First-principles data

crystal & space group & system & functional & result \\
\hline
SiGe7 & #115 & under uniaxial strain of -3% in the [110] direction & GFN1-xTB (tight binding) & lowest zone-center optical phonon frequency (negative if imaginary) 53.49 1/cm \\
Mg2ZrCu4Ge & #123 & - & hybrid DFT (HSE06) & lowest zone-center optical phonon frequency (negative if imaginary) 70.22 1/cm \\
Zr2MoAu & #123 & +2.25% [100]/[001] shear strain & hybrid DFT (HSE06) & lowest zone-center optical phonon frequency (negative if imaginary) 97.43 1/cm \\
Zr2Pt2GaSb & #122 & uniaxial [110] strain of +2.4%, laterally clamped & DFT-PBEsol & lowest zone-center optical phonon frequency (negative if imaginary) 93.55 1/cm \\
TaWRu3 & #63 & - & DFT (r2SCAN) & lowest zone-center optical phonon frequency (negative if imaginary) -62.86 1/cm \\
Ti2FeRuCo2Al2 & #115 & - & DFT (r2SCAN) & lowest zone-center optical phonon frequency (negative if imaginary) 201.7 1/cm \\
MgRuCuSn & #216 & - & hybrid DFT (HSE06) & lowest zone-center optical phonon frequency (negative if imaginary) 117.3 1/cm \\
BaLaRu2O6 & #123 & - & PET-OMat-S (machine-learned potential) & lowest zone-center optical phonon frequency (negative if imaginary) -45.49 1/cm \\
Ba2AgAuO4 & #12 & +1.12% [100]/[001] shear strain & DFT-PBEsol & lowest zone-center optical phonon frequency (negative if imaginary) 40.96 1/cm \\
ScWB2 & #38 & - & DFT-PBEsol & lowest zone-center optical phonon frequency (negative if imaginary) 250.2 1/cm; λ_e-ph 0.322; electron mean free path at 300 K 8.924 nm \\
Ti2ZnAl3 & #166 & - & PET-OMat-S (machine-learned potential) & lowest zone-center optical phonon frequency (negative if imaginary) 96.42 1/cm \\
HfMoSe3Te & #156 & - & rVV10 & lowest zone-center optical phonon frequency (negative if imaginary) 17.52 1/cm \\